| Formula | Symmetry | Method | Result |
|---|---|---|---|
| YMgPtAu | F-43m, cubic | DFT (r2SCAN) | energy above the convex hull 56 meV/atom; E_coh per atom 4.66 eV atom⁻¹; density of states at the Fermi energy 0.52 per eV per atom; bare Sommerfeld coefficient 4.88 mJ/(mol K²); ρ 10.7 g/cm3; formation energy with SOC -0.913 eV atom⁻¹ |
| Ti2Ta3B6 | Cmmm, orthorhombic | DFT (r2SCAN) | energy above the convex hull 64 meV/atom; E_coh per atom 7.30 eV atom⁻¹; density of states at the Fermi energy 0.21 per eV per atom; bare Sommerfeld coefficient 5.4 mJ/(mol K²); ρ 10.24 g/cm3; formation energy with SOC -0.899 eV atom⁻¹ |
| Pd2IrSe6 | C2/m, monoclinic | r²SCAN+rVV10 | energy above the convex hull 11 meV/atom; E_coh per atom 3.98 eV atom⁻¹; density of states at the Fermi energy 0.24 per eV per atom; bare Sommerfeld coefficient 5.04 mJ/(mol K²); ρ 8.14 g/cm3; formation energy with SOC -0.342 eV atom⁻¹ |
| Ag2Ni2SbO6 | C2/m, monoclinic | r²SCAN+U | energy above the convex hull 57 meV/atom; density of states at the Fermi energy 0.31 per eV per atom; bare Sommerfeld coefficient 7.9 mJ/(mol K²); ρ 6.21 g/cm3; formation energy with SOC -1.035 eV atom⁻¹ |
| La4AsN2 | Cmcm | DFT (r2SCAN) | energy above the convex hull 61 meV/atom; E_coh per atom 5.38 eV atom⁻¹; density of states at the Fermi energy 0.49 per eV per atom; bare Sommerfeld coefficient 8.12 mJ/(mol K²); ρ 6.78 g/cm3 |
| HfTiW4 | F-43m, cubic | DFT (r2SCAN) | energy above the convex hull 61 meV/atom; E_coh per atom 7.21 eV atom⁻¹; density of states at the Fermi energy 0.36 per eV per atom; bare Sommerfeld coefficient 5.10 mJ/(mol K²); ρ 15.04 g/cm3; formation energy with SOC -0.043 eV atom⁻¹ |
| MgBi2 | Cmcm | r²SCAN+rVV10 | energy above the convex hull 153 meV/atom; E_coh per atom 2.32 eV atom⁻¹; density of states at the Fermi energy 0.52 per eV per atom; bare Sommerfeld coefficient 3.63 mJ/(mol K²); ρ 8.66 g/cm3; formation energy with SOC -0.021 eV atom⁻¹ |
| Fe2Pd9Te | P4/mmm | DFT (r2SCAN) | energy above the convex hull 47 meV/atom; E_coh per atom 4.20 eV atom⁻¹; density of states at the Fermi energy 0.70 per eV per atom; bare Sommerfeld coefficient 19.7 mJ/(mol K²); ρ 10.9 g/cm3; formation energy with SOC -0.153 eV atom⁻¹ |
| TlSn5Br12 | C2/m | r²SCAN+rVV10 | energy above the convex hull 92 meV/atom; E_coh per atom 2.84 eV atom⁻¹; density of states at the Fermi energy 0.30 per eV per atom; bare Sommerfeld coefficient 12.8 mJ/(mol K²); ρ 4.76 g/cm3; formation energy with SOC -0.737 eV atom⁻¹ |
| Mn2TaAl | Fm-3m, cubic | DFT (r2SCAN) | energy above the convex hull 24 meV/atom; E_coh per atom 4.72 eV atom⁻¹; density of states at the Fermi energy 0.55 per eV per atom; bare Sommerfeld coefficient 5.20 mJ/(mol K²); ρ 9.10 g/cm3; formation energy with SOC -0.219 eV atom⁻¹ |
| Cu3CrF8 | C2 | r²SCAN+U | energy above the convex hull 103 meV/atom; density of states at the Fermi energy 0.18 per eV per atom; bare Sommerfeld coefficient 5.3 mJ/(mol K²); ρ 4.21 g/cm3 |
| La10US16 | P-4, tetragonal | DFT (r2SCAN) | energy above the convex hull 24 meV/atom; E_coh per atom 5.85 eV atom⁻¹; density of states at the Fermi energy 0.33 per eV per atom; bare Sommerfeld coefficient 21.3 mJ/(mol K²); ρ 5.31 g/cm3; formation energy with SOC -2.433 eV atom⁻¹ |
| LaMg2Ir | Cmcm, orthorhombic | DFT (r2SCAN) | energy above the convex hull 5 meV/atom; E_coh per atom 4.12 eV atom⁻¹; density of states at the Fermi energy 0.70 per eV per atom; bare Sommerfeld coefficient 6.60 mJ/(mol K²); ρ 6.86 g/cm3; formation energy with SOC -0.482 eV atom⁻¹ |
| NiRuAl2 | P4/mmm, tetragonal | DFT (r2SCAN) | energy above the convex hull 39 meV/atom; E_coh per atom 5.27 eV atom⁻¹; density of states at the Fermi energy 0.33 per eV per atom; bare Sommerfeld coefficient 3.12 mJ/(mol K²); ρ 7.05 g/cm3 |
| MgTi4InN2 | P-6m2, hexagonal | DFT (r2SCAN) | energy above the convex hull 35 meV/atom; E_coh per atom 5.17 eV atom⁻¹; density of states at the Fermi energy 0.54 per eV per atom; bare Sommerfeld coefficient 10.16 mJ/(mol K²); ρ 5.13 g/cm3 |
| SrZn6Si2 | P4/mmm | DFT (r2SCAN) | energy above the convex hull 112 meV/atom; E_coh per atom 2.36 eV atom⁻¹; density of states at the Fermi energy 0.20 per eV per atom; bare Sommerfeld coefficient 4.32 mJ/(mol K²); ρ 5.86 g/cm3 |
| K2PaNpSe4 | P2/m | r²SCAN+rVV10 | energy above the convex hull 19 meV/atom; E_coh per atom 4.73 eV atom⁻¹; density of states at the Fermi energy 0.32 per eV per atom; bare Sommerfeld coefficient 6.08 mJ/(mol K²); ρ 6.06 g/cm3; formation energy with SOC -1.650 eV atom⁻¹ |
| YTh3P4 | Pm-3m | DFT (r2SCAN) | energy above the convex hull 6 meV/atom; E_coh per atom 6.21 eV atom⁻¹; density of states at the Fermi energy 0.45 per eV per atom; bare Sommerfeld coefficient 8.56 mJ/(mol K²); ρ 7.61 g/cm3; formation energy with SOC -1.773 eV atom⁻¹ |
| Ba3Ca2Au3 | Cmcm | DFT (r2SCAN) | energy above the convex hull 34 meV/atom; E_coh per atom 3.20 eV atom⁻¹; density of states at the Fermi energy 0.83 per eV per atom; bare Sommerfeld coefficient 15.68 mJ/(mol K²); ρ 6.43 g/cm3; formation energy with SOC -0.636 eV atom⁻¹ |
| La8Ag2Sn | C2/m, monoclinic | DFT (r2SCAN) | energy above the convex hull 30 meV/atom; E_coh per atom 3.95 eV atom⁻¹; density of states at the Fermi energy 1.02 per eV per atom; bare Sommerfeld coefficient 26.5 mJ/(mol K²); ρ 6.79 g/cm3; formation energy with SOC -0.271 eV atom⁻¹ |
| Sc2V4Si5 | Ibam, orthorhombic | DFT (r2SCAN) | energy above the convex hull 14 meV/atom; E_coh per atom 5.28 eV atom⁻¹; density of states at the Fermi energy 0.23 per eV per atom; bare Sommerfeld coefficient 5.9 mJ/(mol K²); ρ 4.56 g/cm3 |
| NpSi3 | Pm-3m, cubic | DFT (r2SCAN) | energy above the convex hull 113 meV/atom; E_coh per atom 4.89 eV atom⁻¹; density of states at the Fermi energy 0.48 per eV per atom; bare Sommerfeld coefficient 4.56 mJ/(mol K²); ρ 8.24 g/cm3; formation energy with SOC -0.307 eV atom⁻¹ |
| ScHfAs2 | R-3m, rhombohedral | DFT (r2SCAN) | energy above the convex hull 11 meV/atom; E_coh per atom 5.41 eV atom⁻¹; density of states at the Fermi energy 0.39 per eV per atom; bare Sommerfeld coefficient 3.68 mJ/(mol K²); ρ 7.75 g/cm3; formation energy with SOC -1.372 eV atom⁻¹ |
| AcCoC2 | Amm2 | DFT (r2SCAN) | energy above the convex hull 30 meV/atom; E_coh per atom 6.04 eV atom⁻¹; density of states at the Fermi energy 0.30 per eV per atom; bare Sommerfeld coefficient 2.88 mJ/(mol K²); ρ 8.78 g/cm3; formation energy with SOC -0.169 eV atom⁻¹ |